Calculated properties

FeNi5Al4 (P4/mmm) | r²SCAN | CIE 1976 lightness: 71 | color coordinate a*: 3 | b* (CIELAB color): -4 | chroma in the CIE L*a*b* colour space: 5
LaIr2SnSb (P4/nmm) | r²SCAN | CIE 1976 lightness: 74 | color coordinate a*: -2 | b* (CIELAB color): 5 | chroma in the CIE L*a*b* colour space: 5
Sc8C3S4F (R-3m) | r²SCAN | CIE 1976 lightness: 62 | color coordinate a*: -8 | b* (CIELAB color): 1 | chroma in the CIE L*a*b* colour space: 8
Ag5Zn3 (P4/mmm) | r²SCAN | CIE 1976 lightness: 92 | color coordinate a*: 3 | b* (CIELAB color): 17 | chroma in the CIE L*a*b* colour space: 17
CuAl (P6/mmm) | r²SCAN | CIE 1976 lightness: 79 | color coordinate a*: 4 | b* (CIELAB color): 3 | chroma in the CIE L*a*b* colour space: 5
Ti2Pd3Au6 (C2/m) | r²SCAN | CIE 1976 lightness: 80 | color coordinate a*: 0.00 | b* (CIELAB color): -6 | chroma in the CIE L*a*b* colour space: 6
Sr2CuAu4Sn3 (P-4m2) | r²SCAN | CIE 1976 lightness: 82 | color coordinate a*: -6 | b* (CIELAB color): 2 | chroma in the CIE L*a*b* colour space: 6
PdAu5Zn8 (I-4) | r²SCAN | CIE 1976 lightness: 94 | color coordinate a*: -1 | b* (CIELAB color): 3 | chroma in the CIE L*a*b* colour space: 3
SrMgAu5 (I-4m2) | r²SCAN | CIE 1976 lightness: 87 | color coordinate a*: -4 | b* (CIELAB color): 12 | chroma in the CIE L*a*b* colour space: 13
Ba2Zn4In3Ge (P-4m2) | r²SCAN | CIE 1976 lightness: 78 | color coordinate a*: 3 | b* (CIELAB color): 0.00 | chroma in the CIE L*a*b* colour space: 3
Sr4BiTe3 (Pm-3m) | r2SCAN+rVV10 | CIE 1976 lightness: 47 | color coordinate a*: 0.00 | b* (CIELAB color): -12 | chroma in the CIE L*a*b* colour space: 12
EuYb2SbBr3 (P4/mmm) | r2SCAN+rVV10 | CIE 1976 lightness: 52 | color coordinate a*: -2 | b* (CIELAB color): 1 | chroma in the CIE L*a*b* colour space: 2
Hf2Rh2Sn (P4/mbm) | r²SCAN | CIE 1976 lightness: 75 | color coordinate a*: 0.00 | b* (CIELAB color): 0.00 | chroma in the CIE L*a*b* colour space: 0.00
Tb3AlC (Pm-3m) | r²SCAN | CIE 1976 lightness: 74 | color coordinate a*: 5 | b* (CIELAB color): -8 | chroma in the CIE L*a*b* colour space: 9
Sc8C3OS3 (R-3m) | r²SCAN | CIE 1976 lightness: 64 | color coordinate a*: -5 | b* (CIELAB color): -2 | chroma in the CIE L*a*b* colour space: 5
AuZnGa (F-43m) | r²SCAN | CIE 1976 lightness: 90 | color coordinate a*: 0.00 | b* (CIELAB color): 20 | chroma in the CIE L*a*b* colour space: 20